elpasolite Cs2NaYbCl6, -1.2% isotropic strain within the (001) plane by DFT-HSE06 (remark: doubtful) -> harmonic mean of the directional hole effective masses 1.751 m₀
ordered Hg0.2Zn0.8S0.2Te0.5Se0.3 in #5 by optPBE-vdW -> harmonic mean of the directional hole effective masses 0.129 m₀, median optical excitation energy 3.708 eV, ΔH_mix relative to HgZn4SSe4 (I-4m2) and HgZn4STe4 (I-4m2) 10.36 meV/atom
In2Al5P3As4 in #160 by SCAN -> harmonic mean of the directional hole effective masses 0.271 m₀
Ag2LiInBr2Cl4 in #1 by DFT-PBEsol (remark: doubtful) -> harmonic mean of the directional hole effective masses 1.404 m₀
ScSbSe2Te in Cm by r2SCAN+D3(BJ) -> harmonic mean of the directional hole effective masses 0.392 m₀
barium gold oxide (BaAu2O2) in #141 by PBEsol+U -> harmonic mean of the directional hole effective masses 0.360 m₀
4H-CdBr2, sheet, 2 layers thick by r2SCAN+D3(BJ) (remark: doubtful) -> harmonic mean of the directional hole effective masses 0.946 m₀
NaSbV4O12 in #2, +2% isotropic strain within the (001) plane by vdW-DF-cx (remark: doubtful) -> harmonic mean of the directional hole effective masses 4.839 m₀